DFT results

formula & space group & method & result \\
\hline
ordered Ge$_{0.5}$Sn$_{0.5}$O$_2$ & No. 65 & PET-OMAD-S (machine-learned potential) & cell volume 129.3 Å³; number of atoms in the cell 12 \\
SbTeCl & P3m1 & r²SCAN+rVV10 & cell volume (Z = 1) 93.42 Å³ \\
rubidium sodium magnesium fluoride (RbNaMg$_2$F$_6$) & No. 123 & PET-MAD-S 1.6 (machine-learned potential) & cell volume 125.3 Å³; number of formula units Z 1; volume per atom 12.53 Å³ \\
Th3Si4 & P-4m2 & r2SCAN meta-GGA & cell volume 159.1 Å³; number of atoms in the cell 7 \\
Mn-Fe-Pt compound Mn$_2$FePt & No. 123 & SevenNet-0 (machine-learned potential) & cell volume 104.4 Å³; number of atoms in the cell 8 \\
cubic SrTiO$_3$ & No. 221 & rigid-ion Morse (force field) & cell volume 60.36 Å³; number of atoms in the cell 5; volume per atom 12.07 Å³ \\
paramontroseite VO$_2$ & No. 62 & GGA-PBEsol & cell volume (Z = 4) 125.0 Å³ \\
PtSnTe$_3$S & No. 156 & rVV10 & cell volume (Z = 1) 162.2 Å³; volume per atom 27.04 Å³ \\
Ag-Al compound AgAl$_3$ & No. 139 & GGA-PBEsol & cell volume (Z = 2) 131.5 Å³; volume per atom 16.43 Å³ \\
rock-salt SrO & - & GGA-PBEsol & cell volume 135.3 Å³; number of formula units Z 4; volume per atom 16.92 Å³ \\
HfCuSiAs & No. 129 & r²SCAN+SOC & cell volume (Z = 2) 126.8 Å³ \\
Ge$_7$C & No. 38 & GFN1-xTB (tight binding) & cell volume (16 atoms) 343.3 Å³; volume per atom 21.46 Å³ \\